Simulation summary

crystal & space group & system & theory & remark & result \\
\hline
wurtzite AlN & - & (Mg$_{\mathrm{Al}}$ + O$_{\mathrm{N}}$) complex & DFT-r2SCAN & - & binding energy of the complex (Mg$_{\mathrm{Al}}$ (q = 0) + O$_{\mathrm{N}}$ (q = +1) -> (Mg$_{\mathrm{Al}}$-O$_{\mathrm{N}}$) (q = +1), positive means attraction) 0.64 eV; binding energy of the complex (Mg$_{\mathrm{Al}}$ (q = -1) + O$_{\mathrm{N}}$ (q = +1) -> (Mg$_{\mathrm{Al}}$-O$_{\mathrm{N}}$) (q = 0), positive means attraction) 1.14 eV \\
4H-SiC & - & (P$_{\mathrm{Si}}$ + V$_{\mathrm{Si}}$) complex & DFT-r2SCAN & P_Si–v_Si(+1) can rearrange into a lower defect; P_Si–v_Si can rearrange into a lower defect; v_Si can rearrange into a lower defect & binding energy of the complex (P$_{\mathrm{Si}}$ (q = +1) + V$_{\mathrm{Si}}$ (q = 0) -> (P$_{\mathrm{Si}}$-V$_{\mathrm{Si}}$) (q = +1), positive means attraction) 0.12 eV \\
corundum (Al$_{2}$O$_{3}$) & - & (Cl$_{\mathrm{O}}$ + Cl$_{\mathrm{O}}$) complex & DFT-HSE06 & the host may rearrange around Cl_O(-1) & binding energy of the complex (Cl$_{\mathrm{O}}$ (q = -1) + Cl$_{\mathrm{O}}$ (q = +1) -> (Cl$_{\mathrm{O}}$-Cl$_{\mathrm{O}}$) (q = 0), positive means attraction) 1.53 eV \\
2H-WS$_{2}$ & - & (Mo$_{\mathrm{W}}$ + V$_{\mathrm{W}}$) complex & DFT-HSE06 & Mo_W–v_W(-3) may not be converged; v_W(-3) may not be converged & binding energy of the complex (Mo$_{\mathrm{W}}$ (q = 0) + V$_{\mathrm{W}}$ (q = -3) -> (Mo$_{\mathrm{W}}$-V$_{\mathrm{W}}$) (q = -3), positive means attraction) 0.03 eV \\
InGaZnO$_{4}$ & P2/m, no. 10 & (N$_{\mathrm{O}}$ + N$_{\mathrm{O}}$) complex, atomically ordered alloy & DFT-r2SCAN & N_O–N_O(+4) can rearrange into a lower defect; N_O–N_O(+4) may not be converged; N_O(+4) may not be converged & binding energy of the complex (N$_{\mathrm{O}}$ (q = 0) + N$_{\mathrm{O}}$ (q = +4) -> (N$_{\mathrm{O}}$-N$_{\mathrm{O}}$) (q = +4), positive means attraction) 3.30 eV \\
diamond-cubic Ge & Fd-3m, no. 227 & (B$_{\mathrm{Ge}}$ + Ga$_{\mathrm{Ge}}$) complex & DFT-HSE06 & - & binding energy of the complex (Fermi level at the valence band maximum, positive means attraction) -0.30 eV; binding energy of the complex (Fermi level in the middle of the gap, positive means attraction) -0.30 eV; binding energy of the complex (Fermi level at the conduction band minimum, positive means attraction) -0.30 eV; binding energy of the complex (neutral pair from neutral constituents, positive means attraction) -0.30 eV \\
cubic diamond (C) & - & (Ge$_{\mathrm{C}}$ + C$_{\mathrm{i}}$) complex & DFT-r2SCAN & - & binding energy of the complex (Ge$_{\mathrm{C}}$ (q = 0) + C$_{\mathrm{i}}$ (q = +1) -> (Ge$_{\mathrm{C}}$-C$_{\mathrm{i}}$) (q = +1), positive means attraction) 1.24 eV; binding energy of the complex (Ge$_{\mathrm{C}}$ (q = 0) + C$_{\mathrm{i}}$ (q = 0) -> (Ge$_{\mathrm{C}}$-C$_{\mathrm{i}}$) (q = 0), positive means attraction) 1.36 eV; binding energy of the complex (Ge$_{\mathrm{C}}$ (q = 0) + C$_{\mathrm{i}}$ (q = -1) -> (Ge$_{\mathrm{C}}$-C$_{\mathrm{i}}$) (q = -1), positive means attraction) 2.45 eV \\
monoclinic ZrO2 & P21/c & N on O's site next to interstitial F & DFT-HSE06 & N_O–F_i(+4) can rearrange into a lower defect; the host may rearrange around N_O–F_i(+4); N_O–F_i can rearrange into a lower defect; the host may rearrange around F_i(0); F_i can rearrange into a lower defect & binding energy of the complex (N$_{\mathrm{O}}$ (q = +4) + F$_{\mathrm{i}}$ (q = 0) -> (N$_{\mathrm{O}}$-F$_{\mathrm{i}}$) (q = +4), positive means attraction) 1.88 eV \\
alpha-quartz SiO$_{2}$ & P3$_{2}$21, no. 154 & (S$_{\mathrm{O}}$ + V$_{\mathrm{Si}}$) complex & PBE0 & the host may rearrange around v_Si(-2) & binding energy of the complex (S$_{\mathrm{O}}$ (q = 0) + V$_{\mathrm{Si}}$ (q = -2) -> (S$_{\mathrm{O}}$-V$_{\mathrm{Si}}$) (q = -2), positive means attraction) 4.42 eV \\
diamond cubic Si & Fd-3m & interstitial C next to interstitial N & DFT-HSE06 & - & binding energy of the complex (C$_{\mathrm{i}}$ (q = 0) + N$_{\mathrm{i}}$ (q = 0) -> (C$_{\mathrm{i}}$-N$_{\mathrm{i}}$) (q = 0), positive means attraction) 3.40 eV; binding energy of the complex (C$_{\mathrm{i}}$ (q = 0) + N$_{\mathrm{i}}$ (q = -1) -> (C$_{\mathrm{i}}$-N$_{\mathrm{i}}$) (q = -1), positive means attraction) 3.40 eV \\
hexagonal BN & - & (N$_{\mathrm{B}}$ + H$_{\mathrm{i}}$) complex & DFT-HSE06 & - & binding energy of the complex (Fermi level in the middle of the gap, positive means attraction) 1.68 eV; binding energy of the complex (neutral pair from neutral constituents, positive means attraction) 2.52 eV \\
fluorite CaF$_{2}$ & - & (Na$_{\mathrm{Ca}}$ + V$_{\mathrm{Ca}}$) complex & DFT-HSE06 & - & binding energy of the complex (Na$_{\mathrm{Ca}}$ (q = -1) + V$_{\mathrm{Ca}}$ (q = -1) -> (Na$_{\mathrm{Ca}}$-V$_{\mathrm{Ca}}$) (q = -2), positive means attraction) -0.12 eV \\
wurtzite ZnO & P63mc & In on Zn's site next to a vacancy of Zn & DFT-r2SCAN & - & binding energy of the complex (In$_{\mathrm{Zn}}$ (q = +1) + V$_{\mathrm{Zn}}$ (q = 0) -> (In$_{\mathrm{Zn}}$-V$_{\mathrm{Zn}}$) (q = +1), positive means attraction) 0.39 eV; binding energy of the complex (In$_{\mathrm{Zn}}$ (q = +1) + V$_{\mathrm{Zn}}$ (q = -1) -> (In$_{\mathrm{Zn}}$-V$_{\mathrm{Zn}}$) (q = 0), positive means attraction) 0.76 eV; binding energy of the complex (In$_{\mathrm{Zn}}$ (q = +1) + V$_{\mathrm{Zn}}$ (q = -2) -> (In$_{\mathrm{Zn}}$-V$_{\mathrm{Zn}}$) (q = -1), positive means attraction) 1.07 eV \\
cubic Sc2O3 & Ia-3 & vacancy of O next to a vacancy of O & DFT-HSE06 & - & binding energy of the complex (V$_{\mathrm{O}}$ (q = +2) + V$_{\mathrm{O}}$ (q = +2) -> (V$_{\mathrm{O}}$-V$_{\mathrm{O}}$) (q = +4), positive means attraction) -0.80 eV; binding energy of the complex (V$_{\mathrm{O}}$ (q = +1) + V$_{\mathrm{O}}$ (q = +2) -> (V$_{\mathrm{O}}$-V$_{\mathrm{O}}$) (q = +3), positive means attraction) -0.37 eV; binding energy of the complex (V$_{\mathrm{O}}$ (q = +1) + V$_{\mathrm{O}}$ (q = +1) -> (V$_{\mathrm{O}}$-V$_{\mathrm{O}}$) (q = +2), positive means attraction) -0.09 eV; binding energy of the complex (V$_{\mathrm{O}}$ (q = 0) + V$_{\mathrm{O}}$ (q = +1) -> (V$_{\mathrm{O}}$-V$_{\mathrm{O}}$) (q = +1), positive means attraction) 0.36 eV; binding energy of the complex (V$_{\mathrm{O}}$ (q = 0) + V$_{\mathrm{O}}$ (q = 0) -> (V$_{\mathrm{O}}$-V$_{\mathrm{O}}$) (q = 0), positive means attraction) 0.17 eV; binding energy of the complex (V$_{\mathrm{O}}$ (q = -1) + V$_{\mathrm{O}}$ (q = 0) -> (V$_{\mathrm{O}}$-V$_{\mathrm{O}}$) (q = -1), positive means attraction) 0.36 eV \\
HfZrO$_{4}$ & Pc, no. 7 & (W$_{\mathrm{Hf}}$ + Y$_{\mathrm{Hf}}$) complex, atomically ordered alloy & PBE0 & some electrons of W_Hf–Y_Hf(-5) may be the host's own; W_Hf–Y_Hf(-5) may not be converged; some electrons of W_Hf(-4) may be the host's own & binding energy of the complex (W$_{\mathrm{Hf}}$ (q = -4) + Y$_{\mathrm{Hf}}$ (q = -1) -> (W$_{\mathrm{Hf}}$-Y$_{\mathrm{Hf}}$) (q = -5), positive means attraction) -0.30 eV \\
monoclinic Ga$_{2}$O$_{3}$ & - & (Hf$_{\mathrm{Ga}}$ + Li$_{\mathrm{Ga}}$) complex & DFT-HSE06 & - & binding energy of the complex (Hf$_{\mathrm{Ga}}$ (q = +1) + Li$_{\mathrm{Ga}}$ (q = +1) -> (Hf$_{\mathrm{Ga}}$-Li$_{\mathrm{Ga}}$) (q = +2), positive means attraction) -0.17 eV; binding energy of the complex (Hf$_{\mathrm{Ga}}$ (q = +1) + Li$_{\mathrm{Ga}}$ (q = 0) -> (Hf$_{\mathrm{Ga}}$-Li$_{\mathrm{Ga}}$) (q = +1), positive means attraction) 0.22 eV; binding energy of the complex (Hf$_{\mathrm{Ga}}$ (q = +1) + Li$_{\mathrm{Ga}}$ (q = -1) -> (Hf$_{\mathrm{Ga}}$-Li$_{\mathrm{Ga}}$) (q = 0), positive means attraction) 0.71 eV; binding energy of the complex (Hf$_{\mathrm{Ga}}$ (q = +1) + Li$_{\mathrm{Ga}}$ (q = -2) -> (Hf$_{\mathrm{Ga}}$-Li$_{\mathrm{Ga}}$) (q = -1), positive means attraction) 1.17 eV \\
romarchite (SnO) & - & (In$_{\mathrm{Sn}}$ + N$_{\mathrm{O}}$) complex & DFT-r2SCAN & - & binding energy of the complex (In$_{\mathrm{Sn}}$ (q = -1) + N$_{\mathrm{O}}$ (q = -1) -> (In$_{\mathrm{Sn}}$-N$_{\mathrm{O}}$) (q = -2), positive means attraction) -0.41 eV \\
wurtzite GaN & P6$_{3}$mc, no. 186 & (Be$_{\mathrm{Ga}}$ + Cd$_{\mathrm{Ga}}$) complex & DFT-HSE06 & the host may rearrange around Be_Ga–Cd_Ga(+1) & binding energy of the complex (Be$_{\mathrm{Ga}}$ (q = 0) + Cd$_{\mathrm{Ga}}$ (q = +1) -> (Be$_{\mathrm{Ga}}$-Cd$_{\mathrm{Ga}}$) (q = +1), positive means attraction) 0.88 eV \\
zinc-blende InP & F-43m, no. 216 & (Mg$_{\mathrm{In}}$ + N$_{\mathrm{P}}$) complex & DFT-HSE06 & - & binding energy of the complex (Mg$_{\mathrm{In}}$ (q = -1) + N$_{\mathrm{P}}$ (q = 0) -> (Mg$_{\mathrm{In}}$-N$_{\mathrm{P}}$) (q = -1), positive means attraction) 0.39 eV \\
monoclinic HfO2 & P21/c & N on O's site next to Sc on Hf's site & PBE0 & N_O–Sc_Hf(+3) has rearranged away from the named sites & binding energy of the complex (N$_{\mathrm{O}}$ (q = +4) + Sc$_{\mathrm{Hf}}$ (q = -1) -> (N$_{\mathrm{O}}$-Sc$_{\mathrm{Hf}}$) (q = +3), positive means attraction) 1.47 eV \\
rhombohedral perovskite LaAlO$_{3}$ & - & (N$_{\mathrm{O}}$ + Sr$_{\mathrm{La}}$) complex & DFT-HSE06 & the host may rearrange around N_O–Sr_La(+1); the host may rearrange around N_O(+2) & binding energy of the complex (N$_{\mathrm{O}}$ (q = +2) + Sr$_{\mathrm{La}}$ (q = -1) -> (N$_{\mathrm{O}}$-Sr$_{\mathrm{La}}$) (q = +1), positive means attraction) 0.45 eV \\
bixbyite In2O3 & Ia-3 & C on O's site next to interstitial H & DFT-r2SCAN & the host may rearrange around C_O–H_i(+5); C_O–H_i(+5) may not be converged; the host may rearrange around C_O(+4) & binding energy of the complex (C$_{\mathrm{O}}$ (q = +4) + H$_{\mathrm{i}}$ (q = +1) -> (C$_{\mathrm{O}}$-H$_{\mathrm{i}}$) (q = +5), positive means attraction) -1.07 eV \\
beta-Si$_{3}$N$_{4}$ & P6$_{3}$/m, no. 176 & (Al$_{\mathrm{Si}}$ + Ge$_{\mathrm{Si}}$) complex & DFT-HSE06 & Al_Si–Ge_Si(-3) has rearranged away from the named sites; some electrons of Al_Si–Ge_Si(-3) may be the host's own & binding energy of the complex (Al$_{\mathrm{Si}}$ (q = -1) + Ge$_{\mathrm{Si}}$ (q = -2) -> (Al$_{\mathrm{Si}}$-Ge$_{\mathrm{Si}}$) (q = -3), positive means attraction) -0.67 eV \\
rutile SnO$_{2}$ & P4$_{2}$/mnm, no. 136 & (Ta$_{\mathrm{Sn}}$ + V$_{\mathrm{Sn}}$) complex & DFT-HSE06 & the host may rearrange around Ta_Sn–v_Sn(0); Ta_Sn–v_Sn can rearrange into a lower defect; v_Sn(0) can rearrange into a lower defect; the host may rearrange around v_Sn(0); v_Sn can rearrange into a lower defect & binding energy of the complex (Fermi level in the middle of the gap, positive means attraction) 1.56 eV; binding energy of the complex (neutral pair from neutral constituents, positive means attraction) 2.98 eV \\